Computed values

| Crystal | Space group | Theory | Remark | Bulk modulus divided by modulus of rigidity | v_l [km s⁻¹] | Shear wave velocity [km s⁻¹] | Debye velocity [km s⁻¹] | Θ_D [K] | Lower limit of lattice thermal conductivity [W m⁻¹ K⁻¹] |
|---|---|---|---|---|---|---|---|---|---|
| Ta-Mo-Rh compound Ta3Mo2Rh | Cmmm | DFT (r2SCAN) | metallic, and in good metals electrons carry most of the heat | 2.30 | 5.25 | 2.75 | 3.08 | 361 | 0.93 |
| La6BiAs3Te2 | C2/m | r2SCAN+rVV10 | metallic, and in good metals electrons carry most of the heat | 1.76 | 4.16 | 2.36 | 2.63 | 247 | 0.49 |
| calcium yttrium bismuth oxide (CaY2BiO6) | R3 | DFT (r2SCAN) | - | 2.28 | 5.74 | 3.02 | 3.38 | 409 | 1.1 |
| lanthanum copper hafnium nitride (LaCuHf2N4) | Cmcm | DFT (r2SCAN) | - | 1.70 | 6.01 | 3.45 | 3.84 | 490 | 1.3 |
| manganese cobalt silicide (Mn2Co3Si) | Cmmm | DFT (r2SCAN) | metallic, and in good metals electrons carry most of the heat | 1.70 | 6.93 | 3.98 | 4.42 | 589 | 1.7 |
| yttrium silver scandium sulfide (Y3Ag4ScS8) | R-3m | r2SCAN+rVV10 | - | 4.10 | 4.48 | 1.92 | 2.17 | 236 | 0.62 |
| quadruple perovskite NdCu3Ru4O12 | - | DFT (r2SCAN) | metallic, and in good metals electrons carry most of the heat | 2.59 | 6.94 | 3.50 | 3.93 | 536 | 1.6 |
| marcasite-type OsP2 | - | DFT (r2SCAN) | - | 1.30 | 6.92 | 4.26 | 4.70 | 571 | 1.4 |
| Ni2PtIn | P4/mmm | DFT (r2SCAN) | metallic, and in good metals electrons carry most of the heat | 2.41 | 4.74 | 2.45 | 2.74 | 339 | 0.93 |
| ZnCrSF5 | P1 | r2SCAN+U | - | 1.51 | 3.86 | 2.29 | 2.54 | 299 | 0.74 |
| Sr2PdZn3Ga4 | P-4m2 | DFT (r2SCAN) | metallic, and in good metals electrons carry most of the heat | 2.24 | 4.02 | 2.13 | 2.38 | 260 | 0.62 |
| zirconium selenide (Zr3Se) | P42/n | DFT (r2SCAN) | metallic, and in good metals electrons carry most of the heat | 2.25 | 5.21 | 2.75 | 3.07 | 334 | 0.79 |
| Sc-Zn-Ga compound Sc2ZnGa3 | P3m1 | DFT (r2SCAN) | metallic, and in good metals electrons carry most of the heat | 1.31 | 5.62 | 3.45 | 3.81 | 438 | 1.0 |
| U-Pd-Sn compound UPdSn | P63/mmc | DFT (r2SCAN) | metallic, and in good metals electrons carry most of the heat | 2.06 | 3.85 | 2.09 | 2.33 | 252 | 0.59 |
| NbPd3Pt4 | I4/mmm | DFT (r2SCAN) | metallic, and in good metals electrons carry most of the heat | 2.70 | 4.62 | 2.30 | 2.58 | 309 | 0.83 |
| Li2GeO3 | Cmc21 | DFT (r2SCAN) | - | 1.69 | 6.20 | 3.57 | 3.96 | 538 | 1.5 |
| Ca6GaAl | I4/mmm | DFT (r2SCAN) | metallic, and in good metals electrons carry most of the heat | 1.44 | 4.79 | 2.87 | 3.18 | 293 | 0.56 |
| strontium palladium chromium oxide (SrPdCr2O8) | P-3 | DFT (r2SCAN) | - | 1.03 | 3.27 | 2.13 | 2.34 | 285 | 0.70 |
| C12H14O4Zn | Cc | r2SCAN+rVV10 | - | 1.94 | 4.44 | 2.46 | 2.74 | 401 | 1.3 |
| Zr-Cr compound Zr4Cr | I4/m | DFT (r2SCAN) | metallic, and in good metals electrons carry most of the heat | 3.44 | 4.31 | 1.97 | 2.22 | 237 | 0.59 |
| lanthanum ruthenium silver carbide (La2RuAgC) | P4/mmm | DFT (r2SCAN) | metallic, and in good metals electrons carry most of the heat | 2.52 | 4.45 | 2.27 | 2.54 | 268 | 0.63 |
| SnPO4 | P21/c | DFT (r2SCAN) | - | 1.26 | 4.98 | 3.09 | 3.41 | 427 | 1.1 |
| Y-Mg-Rh compound Y5MgRh4 | P4/mmm | DFT (r2SCAN) | metallic, and in good metals electrons carry most of the heat | 2.70 | 4.23 | 2.11 | 2.37 | 253 | 0.61 |
| C12H4N2S2 | P-1 | r2SCAN+rVV10 | - | 2.38 | 3.46 | 1.80 | 2.01 | 262 | 0.75 |